DFT results

Within HSE06, CrAlSi (space group Fdd2, no. 43) is found to have a calculated single-spin-channel band gap of 1.30 eV.

Within HSE06, CaGa3(BO3)4 (space group R32, no. 155) is found to have a calculated single-spin-channel band gap of 7.02 eV.